BaSrCa4F12 in C2/m / DFT-PBE / volume 16 Å³ per atom
SrZrSe$_2$S in Pnma, gap: HSE06, wavelength: 589, thickness: 500 / r2SCAN+rVV10 with independent particles and HSE06's gap, at long wavelengths / long-wave refractive index by independent particles 2.79 / long-wave birefringence by independent particles 0.173
wurtzite silicon carbide, at 6 GPa / GFN1-xTB (tight binding) / computed smallest direct gap 4.257 eV [experiment: SiC (3C, F-43m) at ambient pressure: smallest direct gap = 6.0 eV (298 K)]
antifluorite Li2Te in Fm-3m, +2.4% uniaxial strain along [111] / LDA (VWN) / computed band gap 2.3 eV
MgRh$_6$P$_4$ in P$\bar{6}$m2 / r2SCAN+rVV10 / energy of formation -0.8 eV per atom
RbMn4S4Cl in Cmmm / DFT-PBE / volume 27 Å³ per atom
alpha-germanium monoselenide, nanosheet, thickness 1 layer / rev-vdW-DF2 (remark: doubtful) / cleavage energy 0.5 J/m²
KYNi2P2 in P63/mmc / DFT (r2SCAN) / density 4.41 g/cm³ / cohesive energy 4.39 eV/atom / states at Fermi level 0.512 per eV per atom
ordered Sn$_{0.25}$Si$_{0.75}$ in P3m1, (11$\bar{2}$0) slab, hydrogen-terminated film, 6.0 Å thick / DFT-PBEsol / computed band gap 2.0 eV
CuHFCl in R3m, nanosheet, 3 monolayers / SevenNet-l3i5+D3(BJ) (machine-learned potential) / cleavage energy 0.6 J/m²
quartz-type germanium oxide / hybrid DFT (HSE06) / computed band gap 5.5 eV [experiment: band gap = 6.6 eV (hexagonal, quartz type)]
Pr$_4$Mn$_3$GeO$_{12}$ in P2$_1$ / r2SCAN+U / density 6.77 g/cm³ / energy above competing phases -1 meV/atom
CoVO3 in Cmcm / hybrid DFT (HSE06) / computed band gap 3.5 eV
Y$_2$Co$_{15}$Cu$_2$ in C2/m / DFT (r2SCAN) / net moment 1.3 μB per atom
HfZrO3Te, sheet, +1% uniaxial strain along a shortest lattice vector / DFT-PBE / computed band gap 0.9 eV
CuFeF6 in P21/c / DFT (r2SCAN) / density 4.07 g/cm³ / cohesive energy 3.87 eV/atom